Calculated properties

DFT (PBEsol) predicts that La6Tl3In in No. 25 has a mean atomic volume of 31.1 Å³ per atom.
r2SCAN+D3(BJ) gives nitrogen(IV) oxide (NO2) in No. 204 a lowest optical phonon frequency at Γ (imaginary shown as negative) of 61.03 1/cm.
Experiment gives Gd2SiO5 (P21/c) a refractive index of 1.85 (emission peak 430 nm). HSE06 hybrid DFT gives Gd2SiO5 in C2/c a high-frequency dielectric constant of 3.28, an index of refraction of 1.81, a Δn of 0.034, a sub-bandgap reflectance of 0.083 and an electronic contribution to the polarizability of 11.5 Å³ per formula unit.
HSE06 hybrid DFT gives a Zr dopant on a La site adjacent to a missing O atom (Zr_La–v_O) in hexagonal lanthanum sesquioxide a μ_spin(q = +2) of 1 Bohr magnetons.
r2SCAN+D3(BJ) predicts that a 2D sheet of VNICl3 in No. 2 (2 layers) has a cleavage energy Ecl of 0.20 J/m2.
HSE06, on the structure from r2SCAN, of the electrons alone, at long wavelengths gives La3Ti2Ge4N11 in No. 75 a HSE06 birefringence of 0.019 and an index of refraction calculated with HSE06 of 2.384.
r2SCAN meta-GGA predicts that CaIr5Si3 in No. 11 has a density ρ of 13.17 g cm⁻³, an energy relative to competing phases of 42 meV per atom, an E_coh of 6.53 eV per atom and a density of states at the Fermi level of 0.32 per eV per atom.
r2SCAN+rVV10 with HSE06 band edges gives a Si dopant on an Al site (Si_Al) in magnesium thioaluminate (MgAl2S4) in No. 166 a 0–0 transition energy for hole capture starting from charge state -1 of 1.67 eV, a dFC (hole capture, initial charge state -1) of 0.95 eV, a ⟨ħω⟩ (h⁺ capture, initial q = -1) of 37 meV, a lower bound on the Huang–Rhys factor S for hole capture in charge state -1 of 25.7, a ΔEb (classical, nonradiative hole capture, q = -1) of 0.13 eV and a PL peak position for radiative hole capture by the -1 charge state of 0.71 eV.